formula, symmetry, functional, N(EF) including spin-orbit coupling [per eV per atom]
BaPtSi2, Cmcm, r2SCAN, 0.50